First-principles data

r2SCAN run on In6TiHfSc4 in I4/mmm, No. 139 finished: unit cell volume (24 atoms) = 517.4 Å³
PET-OMAD-S (machine-learned potential) run on BiAgCs2Cl6 double perovskite finished: unit cell volume = 1217 Å³, number of formula units Z = 4
r²SCAN+rVV10 run on CTe2 in P-3m1, No. 164 finished: unit cell volume (Z = 1) = 63.16 Å³, volume per atom = 21.05 Å³
LDA run on GaP in P-6m2, No. 187 finished: unit cell volume = 86.32 Å³, number of atoms in the cell = 4
r2SCAN run on Sn3Fe2La9 in P-3m1, No. 164 finished: unit cell volume (Z = 1) = 424.1 Å³, volume per atom = 30.29 Å³
LDA run on S in I4/mmm, No. 139 finished: unit cell volume = 81.49 Å³, number of atoms in the cell = 4, volume per atom = 20.37 Å³
PBE run on NaSnP in P63mc finished: unit cell volume = 157.2 Å³, number of atoms in the cell = 6
rSCAN run on SnSrN2 in I-42d, No. 122 finished: unit cell volume (Z = 4) = 272.5 Å³
r²SCAN+U+rVV10 run on Mg3Co9Si16O39CNF9 in P1, No. 1 finished: unit cell volume = 922.7 Å³, number of atoms in the cell = 78
r2SCAN run on Cu5W in P6322, No. 182 finished: unit cell volume (Z = 2) = 148.3 Å³
rev-vdW-DF2 run on BiSbSeTe2 in Pm, No. 6 finished: unit cell volume (Z = 2) = 319.9 Å³
MACE-MPA-0 (machine-learned potential) run on ZrHf2GeO8 in I-4, No. 82 finished: unit cell volume (Z = 2) = 266.9 Å³, volume per atom = 11.12 Å³
LDA run on LiZnN in F-43m finished: unit cell volume (Z = 4) = 110.2 Å³, volume per atom = 9.181 Å³
PBE run on cubic TiLaO3 finished: unit cell volume = 61.87 Å³, number of formula units Z = 1
PET-OMat-S+D3(BJ) (machine-learned potential) run on MoS2 in P-6m2, No. 187 finished: unit cell volume (9 atoms) = 161.1 Å³
PBEsol run on Y6As2SbBi3 in C2/m, No. 12 finished: unit cell volume = 665.4 Å³, number of formula units Z = 2
LDA run on Pd2WV in Cmmm, No. 65 finished: unit cell volume (Z = 2) = 111.8 Å³
r2SCAN run on HfTiH6 in Pmna finished: unit cell volume = 101.0 Å³, number of formula units Z = 2
PBEsol run on C7Sn in Cm, No. 8 finished: unit cell volume (16 atoms) = 164.9 Å³
r²SCAN+rVV10 run on CoAgK2Br6 in P21/c, No. 14 finished: unit cell volume (Z = 2) = 552.0 Å³
HSE06 run on MoF3 in Pm-3m, No. 221 finished: unit cell volume (4 atoms) = 67.88 Å³
MACE-MPA-0 (machine-learned potential) run on ScInO3 in C2/m, No. 12 finished: unit cell volume (20 atoms) = 260.7 Å³
r2SCAN run on SrLaTaVO6 in Pc finished: unit cell volume (Z = 2) = 255.4 Å³
HSE06 run on Al3Rh5 in Cmmm, No. 65 finished: unit cell volume (Z = 2) = 213.9 Å³, volume per atom = 13.37 Å³